Simulation summary

crystal & symmetry & case & method & remark & result \\
\hline
Mg$_{2}$PtAg & Pmmm & - & DFT (r2SCAN) & - & width of hyperbolic range 0.00 eV; mean interband ε2 from 800 to 2500 nm 29 \\
C14H11Br2N & P21 & - & r²SCAN+rVV10 shifted to the HSE06 gap & - & refractive index at long wavelengths 1.90; electronic permittivity 3.62; refractive index at 589 nm 1.98; birefringence at long wavelengths 0.456; birefringence at 589 nm 0.541; Abbe number 14 \\
LaRuSn$_{2}$ & Cmcm & - & DFT (r2SCAN) & - & states at Fermi level with spin-orbit coupling 0.75 per eV per atom \\
PtGeTe & P2$_{1}$3 & (100)-oriented surface & DFT (r2SCAN) & on (100), next to Ge and Pt & energy of H2's fragments side by side in r2SCAN 0.13 eV \\